First-principles data

Formula  Space group  Theory  Remark  Result
Rb$_2$SeI$_4$  No. 139  r2SCAN+rVV10 shifted to the HSE06 gap  -  calculated absorption onset energy minus bandgap 0.59 eV; direct-transition absorption onset at α = 10 × 10⁴ cm⁻¹ 2.96 eV; direct optical absorption coefficient α at λ = 589 nm 0.00 per μm; η$_{max}$ of an ideal 0.5 μm thick solar cell (direct transitions only) 6.8 %
CsRe(PO$_4$)$_2$  No. 147  r2SCAN shifted to the HSE06 gap  -  calculated absorption onset energy minus bandgap 0.16 eV; direct-transition absorption onset at α = 10 × 10⁴ cm⁻¹ 1.89 eV; η$_{max}$ of an ideal 0.5 μm thick solar cell (direct transitions only) 17.8 %
RbPtIrO6  P312  r2SCAN shifted to the HSE06 gap  -  calculated absorption onset energy minus bandgap 0.46 eV; direct-transition absorption onset at α = 10 × 10⁴ cm⁻¹ 1.47 eV; η$_{max}$ of an ideal 0.5 μm thick solar cell (direct transitions only) 20.9 %
Ca$_3$BiP (calcium bismuth phosphide)  No. 127  r2SCAN shifted to the HSE06 gap+SOC  -  calculated absorption onset energy minus bandgap 0.36 eV; direct-transition absorption onset at α = 10 × 10⁴ cm⁻¹ 1.66 eV; direct optical absorption coefficient α at λ = 589 nm 23 per μm; η$_{max}$ of an ideal 0.5 μm thick solar cell (direct transitions only) 14.6 %
La$_5$FeRe$_3$O$_{16}$ (lanthanum iron rhenium oxide)  No. 2  r2SCAN+U shifted to the HSE06 gap  -  calculated absorption onset energy minus bandgap 0.14 eV; direct-transition absorption onset at α = 10 × 10⁴ cm⁻¹ 2.04 eV; direct optical absorption coefficient α at λ = 589 nm 15 per μm; η$_{max}$ of an ideal 0.5 μm thick solar cell (direct transitions only) 27.3 %
tricalcium dibismuthide  No. 164  r2SCAN+rVV10 shifted to the HSE06 gap  -  calculated absorption onset energy minus bandgap 0.45 eV; direct-transition absorption onset at α = 10 × 10⁴ cm⁻¹ 2.02 eV; direct optical absorption coefficient α at λ = 589 nm 19 per μm; η$_{max}$ of an ideal 0.5 μm thick solar cell (direct transitions only) 23.6 %
NaAg$_2$SbCl$_8$  No. 2  r2SCAN+rVV10 shifted to the HSE06 gap  -  calculated absorption onset energy minus bandgap 0.06 eV; direct-transition absorption onset at α = 10 × 10⁴ cm⁻¹ 1.73 eV; direct optical absorption coefficient α at λ = 589 nm 4.0 per μm; η$_{max}$ of an ideal 0.5 μm thick solar cell (direct transitions only) 29.5 %
BiCr2SbO8  Cmmm  r2SCAN+U shifted to the HSE06 gap  -  calculated absorption onset energy minus bandgap 0.54 eV; direct-transition absorption onset at α = 10 × 10⁴ cm⁻¹ 3.08 eV; direct optical absorption coefficient α at λ = 589 nm 0.13 per μm; η$_{max}$ of an ideal 0.5 μm thick solar cell (direct transitions only) 12.3 %
bismuth manganese trioxide  No. 15  r2SCAN+U shifted to the HSE06 gap  -  calculated absorption onset energy minus bandgap 0.06 eV; direct-transition absorption onset at α = 10 × 10⁴ cm⁻¹ 2.28 eV; direct optical absorption coefficient α at λ = 589 nm 7.8 per μm; η$_{max}$ of an ideal 0.5 μm thick solar cell (direct transitions only) 27.4 %
Cr(O$_2$)F$_4$  No. 2  r2SCAN+rVV10 shifted to the HSE06 gap  -  calculated absorption onset energy minus bandgap 0.00 eV; direct-transition absorption onset at α = 10 × 10⁴ cm⁻¹ 0.78 eV; direct optical absorption coefficient α at λ = 589 nm 0.00 per μm
Ca$_3$PuBr$_8$ (calcium plutonium bromide)  No. 166  r2SCAN+rVV10 shifted to the HSE06 gap  -  calculated absorption onset energy minus bandgap 0.02 eV; direct-transition absorption onset at α = 10 × 10⁴ cm⁻¹ 2.64 eV; direct optical absorption coefficient α at λ = 589 nm 8.0 per μm; η$_{max}$ of an ideal 0.5 μm thick solar cell (direct transitions only) 28.6 %
K$_3$AlAs$_2$ (potassium aluminum arsenide)  No. 2  r2SCAN+rVV10 shifted to the HSE06 gap  -  calculated absorption onset energy minus bandgap 0.28 eV; direct-transition absorption onset at α = 10 × 10⁴ cm⁻¹ 2.63 eV; direct optical absorption coefficient α at λ = 589 nm 5.3 per μm; η$_{max}$ of an ideal 0.5 μm thick solar cell (direct transitions only) 23.9 %
KMnVS3  Cmcm  r2SCAN shifted to the HSE06 gap  -  calculated absorption onset energy minus bandgap 0.00 eV; direct-transition absorption onset at α = 10 × 10⁴ cm⁻¹ 1.27 eV; η$_{max}$ of an ideal 0.5 μm thick solar cell (direct transitions only) 32.9 %
Ac2HgPuO8  P2/m  r2SCAN shifted to the HSE06 gap  -  calculated absorption onset energy minus bandgap 0.08 eV; direct-transition absorption onset at α = 10 × 10⁴ cm⁻¹ 2.28 eV; direct optical absorption coefficient α at λ = 589 nm 7.7 per μm; η$_{max}$ of an ideal 0.5 μm thick solar cell (direct transitions only) 25.5 %
Rb$_2$CeBr$_4$F$_2$  No. 12  r2SCAN+rVV10 shifted to the HSE06 gap  -  calculated absorption onset energy minus bandgap 0.23 eV; direct-transition absorption onset at α = 10 × 10⁴ cm⁻¹ 2.96 eV; direct optical absorption coefficient α at λ = 589 nm 0.00 per μm; η$_{max}$ of an ideal 0.5 μm thick solar cell (direct transitions only) 10.0 %
Rb5PSe4F2  Amm2  r2SCAN+rVV10 shifted to the HSE06 gap  -  calculated absorption onset energy minus bandgap 0.40 eV; direct-transition absorption onset at α = 10 × 10⁴ cm⁻¹ 4.00 eV; direct optical absorption coefficient α at λ = 589 nm 0.00 per μm; η$_{max}$ of an ideal 0.5 μm thick solar cell (direct transitions only) 3.4 %
PaS2Br2  C2/m  r2SCAN+rVV10 shifted to the HSE06 gap  -  calculated absorption onset energy minus bandgap 0.03 eV; direct-transition absorption onset at α = 10 × 10⁴ cm⁻¹ 2.14 eV; η$_{max}$ of an ideal 0.5 μm thick solar cell (direct transitions only) 24.4 %
AgRhS$_2$ (silver rhodium sulfide)  No. 160  r2SCAN shifted to the HSE06 gap  -  calculated absorption onset energy minus bandgap 0.21 eV; direct-transition absorption onset at α = 10 × 10⁴ cm⁻¹ 1.94 eV; direct optical absorption coefficient α at λ = 589 nm 25 per μm; η$_{max}$ of an ideal 0.5 μm thick solar cell (direct transitions only) 22.8 %
ordered In$_{0.5}$Al$_{0.5}$S  No. 15  r2SCAN+rVV10 shifted to the HSE06 gap  -  calculated absorption onset energy minus bandgap 0.23 eV; direct-transition absorption onset at α = 10 × 10⁴ cm⁻¹ 1.34 eV; direct optical absorption coefficient α at λ = 589 nm 14 per μm; η$_{max}$ of an ideal 0.5 μm thick solar cell (direct transitions only) 24.6 %
Tl$_3$TbBi$_2$Te$_6$ (thallium terbium bismuth telluride)  No. 12  r2SCAN+rVV10 shifted to the HSE06 gap  4f levels left out  calculated absorption onset energy minus bandgap 0.39 eV; direct-transition absorption onset at α = 10 × 10⁴ cm⁻¹ 1.88 eV; direct optical absorption coefficient α at λ = 589 nm 28 per μm; η$_{max}$ of an ideal 0.5 μm thick solar cell (direct transitions only) 21.4 %
AlWO$_4$ (aluminum tungsten oxide)  No. 14  r2SCAN+U shifted to the HSE06 gap  -  calculated absorption onset energy minus bandgap 0.38 eV; direct-transition absorption onset at α = 10 × 10⁴ cm⁻¹ 3.25 eV; direct optical absorption coefficient α at λ = 589 nm 1.5 per μm; η$_{max}$ of an ideal 0.5 μm thick solar cell (direct transitions only) 13.0 %
Mn$_2$PS$_6$  No. 162  r2SCAN+rVV10 shifted to the HSE06 gap  -  calculated absorption onset energy minus bandgap 0.15 eV; direct-transition absorption onset at α = 10 × 10⁴ cm⁻¹ 0.55 eV; direct optical absorption coefficient α at λ = 589 nm 36 per μm; η$_{max}$ of an ideal 0.5 μm thick solar cell (direct transitions only) 1.8 %
MnBr3  P-1  r2SCAN+U+rVV10 shifted to the HSE06 gap  -  calculated absorption onset energy minus bandgap 0.08 eV; direct-transition absorption onset at α = 10 × 10⁴ cm⁻¹ 1.62 eV; η$_{max}$ of an ideal 0.5 μm thick solar cell (direct transitions only) 30.0 %
ordered Cd$_{0.5}$Zn$_{0.5}$O  No. 7  r2SCAN shifted to the HSE06 gap  -  calculated absorption onset energy minus bandgap 0.13 eV; direct-transition absorption onset at α = 10 × 10⁴ cm⁻¹ 2.73 eV; direct optical absorption coefficient α at λ = 589 nm 6.6 per μm; η$_{max}$ of an ideal 0.5 μm thick solar cell (direct transitions only) 29.3 %
YBiTe$_3$ (yttrium bismuth telluride)  No. 160  r2SCAN+rVV10 shifted to the HSE06 gap  -  calculated absorption onset energy minus bandgap 0.00 eV; direct-transition absorption onset at α = 10 × 10⁴ cm⁻¹ 1.68 eV; direct optical absorption coefficient α at λ = 589 nm 27 per μm; η$_{max}$ of an ideal 0.5 μm thick solar cell (direct transitions only) 32.8 %
NiSeO$_2$  No. 1  r2SCAN+U shifted to the HSE06 gap  -  calculated absorption onset energy minus bandgap 0.24 eV; direct-transition absorption onset at α = 10 × 10⁴ cm⁻¹ 2.53 eV; direct optical absorption coefficient α at λ = 589 nm 0.00 per μm; η$_{max}$ of an ideal 0.5 μm thick solar cell (direct transitions only) 12.5 %
KFe(CO$_3$)(PO$_4$)  No. 4  r2SCAN+U shifted to the HSE06 gap  -  calculated absorption onset energy minus bandgap 0.06 eV; direct-transition absorption onset at α = 10 × 10⁴ cm⁻¹ 2.03 eV; η$_{max}$ of an ideal 0.5 μm thick solar cell (direct transitions only) 31.3 %
Mg2Cd3TeS4  I-4m2  r2SCAN+rVV10 shifted to the HSE06 gap  -  calculated absorption onset energy minus bandgap 0.25 eV; direct-transition absorption onset at α = 10 × 10⁴ cm⁻¹ 3.62 eV; direct optical absorption coefficient α at λ = 589 nm 1.3 per μm; η$_{max}$ of an ideal 0.5 μm thick solar cell (direct transitions only) 17.8 %
Tl2ZnSnS4  I-42m  r2SCAN+rVV10 shifted to the HSE06 gap  -  calculated absorption onset energy minus bandgap 1.39 eV; direct-transition absorption onset at α = 10 × 10⁴ cm⁻¹ 2.92 eV; direct optical absorption coefficient α at λ = 589 nm 0.11 per μm; η$_{max}$ of an ideal 0.5 μm thick solar cell (direct transitions only) 5.8 %
Cs$_4$KPu$_3$O$_{12}$ (cesium potassium plutonium oxide)  No. 71  r2SCAN shifted to the HSE06 gap  -  calculated absorption onset energy minus bandgap 0.14 eV; direct-transition absorption onset at α = 10 × 10⁴ cm⁻¹ 2.40 eV; direct optical absorption coefficient α at λ = 589 nm 0.00 per μm; η$_{max}$ of an ideal 0.5 μm thick solar cell (direct transitions only) 14.9 %
SrCu$_2$GeSe$_4$  No. 40  r2SCAN shifted to the HSE06 gap  -  calculated absorption onset energy minus bandgap 0.20 eV; direct-transition absorption onset at α = 10 × 10⁴ cm⁻¹ 2.41 eV; direct optical absorption coefficient α at λ = 589 nm 3.1 per μm; η$_{max}$ of an ideal 0.5 μm thick solar cell (direct transitions only) 21.4 %
BaPtIrO6  P312  r2SCAN shifted to the HSE06 gap  -  calculated absorption onset energy minus bandgap 0.20 eV; direct-transition absorption onset at α = 10 × 10⁴ cm⁻¹ 1.83 eV; direct optical absorption coefficient α at λ = 589 nm 60 per μm; η$_{max}$ of an ideal 0.5 μm thick solar cell (direct transitions only) 24.5 %